DFT results

| Formula | Space group | Theory | Remark | Result |
|---|---|---|---|---|
| Rh2WO6 | P42/mnm | DFT-HSE06 | - | net moment per formula unit 0.00 μB |
| hexagonal Ag2 S6 Se1 V3 | P-62m, hexagonal | DFT-r2SCAN | the magnetic order is undecided | magnetic moment 0.00 μB per formula unit |
| monoclinic Sc5 Se7 | C2/m, monoclinic | DFT-r2SCAN | - | total magnetic moment 0.00 μB per formula unit |
| monoclinic Co1 Fe1 Ni1 Pt1 | Pm, monoclinic | WC | another spin order may be lower | magnetic moment 5.22 μB/formula unit |
| cubic Mn2 Mo1 Ta1 | Fm-3m, cubic | DFT-r2SCAN | - | magnetic moment 0.00 μB/formula unit |
| orthorhombic Co1 Fe6 Ni1 | Cmmm, orthorhombic | DFT-HSE06 | another spin order may be lower | magnetic moment per formula unit 20.01 μB |
| CuV4Te8 | F-43m | r²SCAN+rVV10 | - | magnetic moment 6.90 μB/formula unit |
| hexagonal Li1 Te3 Zr2 | P6_3/mmc, hexagonal | r²SCAN+rVV10 | - | total magnetic moment 0.29 μB per formula unit |
| Mn2Fe2PdNi3 | C2/m | DFT-r2SCAN | - | net moment 0.00 μB/formula unit |
| InGaTe2 | Cm | DFT-r2SCAN | - | total magnetic moment per formula unit 0.00 μB |
| RbNaTiO3 | Cmcm | r²SCAN+rVV10 | - | total magnetic moment per formula unit 0.00 μB |
| orthorhombic Ba1 F2 | Cmcm, orthorhombic | DFT-PBE | - | net magnetic moment 0.00 μB/formula unit |